Calculated properties

formula, symmetry, system, method, r²SCAN BTE mode-averaged phonon linewidth normalized by frequency at 300 K with mass substitution on one element [%], "relative coherence contribution to the lattice thermal conductivity at 300 K (BTE, r2SCAN, one element's mass changed) [%]", "4-phonon to total scattering rate ratio τ_4ph⁻¹/τ_tot⁻¹ for heat-carrying modes with one element's mass rescaled (phonon BTE, r2SCAN, 300 K) [%]", "mean free path Λ_50 at which the normalized cumulative κ_lat reaches 0.5 (r²SCAN BTE, one element's mass modified, T = 300 K) [nm]"
rhombohedral NiPtF6, R-3, "temperature: 300, mass of: Pt, mass: 95.6", "Boltzmann equation in r2SCAN, with Pt's mass set to 95.6", 2.20, 3.00, 8.0, 34.9